First-principles data

Task: estimate the r2SCAN result for orthorhombic MoTi [Cmmm, orthorhombic].
Answer: average Bader volume of Ti 11.3 Å^3 and average Bader volume of Mo 20.3 Å^3